* Pm-3m ScPd3(111) on P-3m1 SrMg2As2(0001), fit 2: r2SCAN+rVV10 with HSE06 band edges (remark: this method failed a lab check: a barrier's change between two metals on one substrate) electron barrier 0.583 eV, hole barrier 1.27 eV
* SrPtO3 (Cmcm), positive charge carriers (holes): r2SCAN + SOC (remark: The undoped crystal's own electrons and holes change the coefficient by 10 μV/K or more up to 10¹⁸ per cm³ at 900 K, and the second set's often at heavier doping and lower temperature too. Those values hang on the gap, and on giving electrons and holes the same relaxation time. r2SCAN usually makes a gap too narrow. HSE06 gives these bands a gap of 2.86 eV) Seebeck coefficient at 900 K (doping 1e+18 per cm³) 741 μV/K, Seebeck coefficient at 900 K (doping 1e+19 per cm³) 642 μV/K, Seebeck coefficient at 900 K (doping 1e+20 per cm³) 444 μV/K, Seebeck coefficient at 900 K (doping 1e+21 per cm³) 244 μV/K
* Ni2MnGe (Cmcm): DFT (r2SCAN) net moment 1.08 μB per atom
* Fe2Pt3Ni (C2/m): DFT (PBEsol) net moment 1.28 μB per atom
* La8As3Te4S (R-3m): r2SCAN+rVV10 interband ε2 (0.5 eV) 23, interband ε2 (0.75 eV) 19, interband ε2 (1 eV) 8.4, interband ε2 (1.25 eV) 3.5, interband ε2 (1.5 eV) 1.9, interband ε2 (2 eV) 1.8
* Sc4ON (Imma): hybrid DFT (HSE06) calculated band gap 0.00 eV
* ordered Ta2.5Nb2.5Ir (C2/m): DFT (r2SCAN) interband ε2 (3 eV) 17, interband ε2 (5 eV) 16
* LiUBr6 (C2): r2SCAN+rVV10 shifted to the HSE06 gap calculated onset above band gap 0.33 eV, onset of direct absorption at 10 per μm 3.29 eV, direct absorption at 589 nm 0.00 per μm, efficiency of an ideal solar cell 0.5 μm thick by direct absorption 4.1 %
* I41/amd HfSiO4(110) on P63/mmc BaAgSb(10-10): r2SCAN+rVV10 work of separation 0.370 J/m², shortest distance across 2.32 Å, interface dipole 0.373 eV
* Tb5Dy3N8 (R-3m): DFT (r2SCAN) distance to the next valence band 0.00 eV
* Ge3C (P-4m2): DFT (PBEsol) volume 16.8 Å³ per atom
* Y2ScN3 (P-3m1): DFT (r2SCAN) mean Bader basin volume (Y) 12.6 Å³, mean Bader basin volume (Sc) 9.3 Å³, mean Bader basin volume (N) 15.6 Å³
* NaCdSbS3 (C2/c): DFT (r2SCAN) density 4.15 g/cm³, energy above competing phases 10 meV/atom, cohesive energy 3.06 eV/atom [measured: NaCdSbS3 (monoclinic): density 4.23 g/cm³ (X-ray density from unit cell)]
* P21/m Ta2Se3(10-1) on P42/nmc HfO2(100): r2SCAN+rVV10 (remark: this method failed a lab check: work of separation) work of separation 0.721 J/m²
* SrMg2Sb2O8 (R-3): MACE-MPA-0 (machine-learned potential) lowest optical phonon at the zone centre (negative if imaginary) -77.81 cm⁻¹
* Lu3Fe2Co6Ni (R-3m): MS-PBEl density of states within about 0.4 eV of the Fermi level 0.730 states/eV per atom, spin polarisation near the Fermi level -47.61 %, largest spin moment on one atom 2.635 μB
* K2YPuS4 (P2/m): r2SCAN+rVV10 nearest neighbours (Y–S) 2.76 Å, nearest neighbours (Pu–S) 2.81 Å, nearest neighbours (K–S) 3.16 Å
* amorphous indium gallium zinc oxide (Ga/(In+Ga+Zn) = 0.16, Zn/(In+Ga+Zn) = 0.06): r2SCAN+rVV10 (remark: a learned potential made the glass) density 6.553 g/cm³, Young's modulus 107.620 GPa, mean coordination of the cations 5.364, mean bond length 2.111 Å, formation energy -1.805 eV/atom
* Li3GaSiO5 (Pna21), evaluated at temperature T = 600 K: DFT (r2SCAN) frequency below which heat is carried (50%) 74 cm-1, frequency below which heat is carried (90%) 181 cm-1
* BaIrGeO6 (P312): hybrid DFT (HSE06) (remark: not the ground state) lowest optical phonon at the zone centre (negative if imaginary) 86.52 cm⁻¹
* cubic CdTe(110)/trigonal CdAs2O6(10-10) heterojunction, coincidence cell 3: r2SCAN+rVV10 with HSE06 band edges valence offset (film less substrate) 3.66 eV, conduction offset (film less substrate) 0.731 eV
* ZrFe6Sn6 (P6/mmm): DFT (r2SCAN) field gradient Vzz (Zr) -2.88 ×10²¹ V/m², field gradient's asymmetry (Zr) 0.00, quadrupole coupling size (Zr) 12.2 MHz, highest NQR line (Zr) 3.67 MHz, field gradient Vzz (Fe) 3.47 ×10²¹ V/m², field gradient's asymmetry (Fe) 0.75
* La4CoIr (Cmmm): DFT (r2SCAN) states at the Fermi level 0.74 per eV per atom
* MoO3 (R3c): DFT (r2SCAN) mean phonon frequency (Mo) 279 cm-1, mean phonon frequency (O) 451 cm-1
* Zn2Ge2AsP3 (C2), Al on Ge's site, in the growth that favours it most: r2SCAN with HSE06 band edges formation energy with Fermi level in mid gap -0.18 eV
* Pd3Pt3Zn (P63/m): DFT (r2SCAN) electrons per atom (filled shells, Pd 4d) 9.3, band centre from the Fermi level (filled shells, Pd 4d) -2.70 eV, electrons per atom (filled shells, Pt 5d) 9.0, band centre from the Fermi level (filled shells, Pt 5d) -3.14 eV, electrons per atom (filled shells, Zn 3d) 10, band centre from the Fermi level (filled shells, Zn 3d) -7.01 eV
* Ba3Se2S (Immm): r2SCAN+rVV10 gap slope with pressure -36.9 meV/GPa, calculated gap slope with log volume 1.56 eV, calculated least direct gap slope with log volume 2.14 eV, hydrostatic bulk modulus 42.4 GPa
* BPH (Cm): an optimally tuned hybrid (PBE-based) calculated excess of the least direct gap over the band gap, by the optimally tuned hybrid 0.09 eV, tuned share of exact exchange at short range 25.6 %, spread of the Wannier function that it's tuned on 2.76 Å²
* Sr3Ni3Si7 (Amm2): DFT (r2SCAN) volume 17.8 Å³ per atom
* SrPd4In2 (I4/mcm): DFT (r2SCAN) resistivity times mean free path along worst axis 19.1 ×10⁻¹⁶ Ω m²
* SrAgIn (Imm2): DFT (r2SCAN) unscreened plasma energy of free electrons 3.46 eV, least unscreened plasma energy over polarisations 2.53 eV, lowest plasmon 9.87 eV, plasmonic quality −ε1/ε2 at 633 nm 0.35, sunlight absorbed by an opaque piece 39 %, daylight through a 10 nm film 28 %
* AlSiCN (P3m1): DFT (r2SCAN) lattice thermal conductivity along a at 300 K by the Boltzmann equation in r2SCAN 334.33 W/(m K), lattice thermal conductivity along b at 300 K by the Boltzmann equation in r2SCAN 334.33 W/(m K), lattice thermal conductivity along c at 300 K by the Boltzmann equation in r2SCAN 231.84 W/(m K), free path beyond which half of the heat is carried at 300 K by the Boltzmann equation in r2SCAN 461.2 nm, mean lattice thermal conductivity with one isotope of each element at 300 K by the Boltzmann equation in r2SCAN 307.97 W/(m K), share of the heat-carrying phonons' scattering that is by four-phonon collisions at 300 K by the Boltzmann equation in r2SCAN 1.6 %